Computed values

[hybrid DFT (HSE06)] BaAl (Cmcm) (remark: doubtful: it includes the strain energy of another functional's geometry): formation energy per atom = -0.16 eV/atom
[Boltzmann equation in the hybrid HSE06] TbAgO2 (R-3m): coherence fraction κ_C/κ_L at 300 K (HSE06, BTE) = 0.55 %, lattice thermal conductivity anisotropy ratio κ_max/κ_min at 300 K (BTE, HSE06) = 1.46, phonon thermal conductivity κ_ph in the direction where it is lowest, from the Boltzmann equation with HSE06 at 300 K = 15.10 W/m·K, mean ratio of phonon linewidth to phonon frequency at 300 K from the Boltzmann equation with HSE06 force constants = 1.32 %, average lattice thermal conductivity at 300 K (HSE06) = 17.4 W/m·K
[DFT (r2SCAN)] Au2GaAl6 (Immm): DOS at the Fermi level = 0.18 per eV per atom
[DFT (r2SCAN)] LiAgAl2Se4 (I-4): effective mass of electrons in the (001) plane = 0.22 m_0, effective mass of electrons along the crystallographic c axis = 0.24 m_0
[DFT-PBEsol] HgInCl (F-43m): stiffness matrix element C11 = 30.36 GPa, stiffness matrix element C12 = 20.60 GPa, stiffness matrix element C44 = -0.94 GPa
[DFT (r2SCAN)] TiW (P4/nmm): partial DOS of Ti 3d states at E_F per eV and Ti atom = 0.92, partial DOS of W 5d states at E_F per eV and W atom = 0.48
[hybrid DFT (HSE06)] strontium lutetium oxide (Cmcm): optical dielectric constant = 3.71, index of refraction = 1.93, birefringence = 0.071, reflectance in the transparent region below the gap = 0.100, clamped-ion polarisability = 11.2 Å³ per formula unit
[hybrid DFT (HSE06)] Cs2KNp3S8 (R3m): theoretical band gap = 1.29 eV